Computed values

1. VPt2Se4Te2 (C2/m): r2SCAN+rVV10 (remark: another spin order may be lower) magnetic moment 1.72 μB per formula unit
2. cubic EuTe (Fm-3m): DFT-PBE magnetic moment 7.0 μB per formula unit
3. LaNi2Th2N5 (Immm): DFT-PBEsol magnetic moment 0.00 μB per formula unit
4. MnB4 (P21/c): SCAN (remark: in its own antiferromagnetic order) magnetic moment 0.00 μB per formula unit
5. higher manganese silicide Mn4Si7: DFT-r2SCAN (remark: the magnetic order is undecided) magnetic moment 0.00 μB per formula unit
6. hexagonal AcVGe3 (P6_3/mmc): DFT-PBEsol magnetic moment 0.00 μB per formula unit
7. monoclinic Cs(O2)4 (C2/m): DFT-r2SCAN magnetic moment 0.00 μB per formula unit
8. cubic Ba2AlUO6 (Fm-3m): DFT-HSE06 magnetic moment 0.00 μB per formula unit